Computed values

## hexagonal FeTiSi (space group P-62m, No. 189)
DFT-r2SCAN results
magnetic moment: 0.00 μB per formula unit

## Co6Al2BC (space group R-3m)
HLE17 results
remark: another spin order may be lower
magnetic moment: 4.99 μB per formula unit

## tetragonal PdPt2Fe9 (space group P4/mmm, No. 123)
DFT-PBE results
remark: another spin order may be lower
magnetic moment: 25.57 μB per formula unit

## orthorhombic AlGa3Mn4 (space group Pmmm, No. 47)
rSCAN results
remark: another spin order may be lower
magnetic moment: 10.61 μB per formula unit